Simulation summary

[r2SCAN+rVV10 with HSE06 band edges] cubic BaO(100)/cubic Hg3S2Cl2(100) junction: barrier height for holes going from BaO to Hg3S2Cl2 = 0.74 eV, barrier height for electrons going from Hg3S2Cl2 to BaO = 0.89 eV
[r2SCAN+rVV10 with HSE06 band edges] R3m MoS2(0001) on Cmce BaSiN2(010): barrier height for holes going from MoS2 to BaSiN2 = -0.56 eV, barrier height for electrons going from BaSiN2 to MoS2 = -3.29 eV
[r2SCAN+rVV10 with HSE06 band edges] tetragonal MgF2(110)/orthorhombic Ca3SiO(001) junction: barrier height for holes going from MgF2 to Ca3SiO = -8.18 eV, barrier height for electrons going from Ca3SiO to MgF2 = 0.90 eV
[r2SCAN+rVV10 with HSE06 band edges] rhombohedral MgCN2(01-12)/orthorhombic SrCaGe(001) junction: barrier height for holes going from MgCN2 to SrCaGe = -3.24 eV, barrier height for electrons going from SrCaGe to MgCN2 = 0.93 eV
[r2SCAN+rVV10 with HSE06 band edges] tetragonal Si3Ge(112) [diamond structure (110)]/SiC(110) [F-43m] junction: barrier height for holes going from Si3Ge to SiC = 1.67 eV, barrier height for electrons going from SiC to Si3Ge = 0.269 eV
[r2SCAN+rVV10 with HSE06 band edges] rhombohedral MgTiO3(0001)/hexagonal WS2(0001) junction: barrier height for holes going from MgTiO3 to WS2 = -0.401 eV, barrier height for electrons going from WS2 to MgTiO3 = 3.36 eV
[r2SCAN+rVV10] tetragonal ZnGeAs2(100)/tetragonal Ga2AsP(001) [zincblende (100)] junction, lattice match 3 (remark: not checked against measurements): barrier height for holes going from ZnGeAs2 to Ga2AsP = 0.30 eV, barrier height for electrons going from Ga2AsP to ZnGeAs2 = -0.50 eV
[r2SCAN+rVV10 with HSE06 band edges] cubic SiC2N4(110)/rhombohedral AlF3(10-14) junction, lattice match 2: barrier height for holes going from SiC2N4 to AlF3 = 4.81 eV, barrier height for electrons going from AlF3 to SiC2N4 = -0.372 eV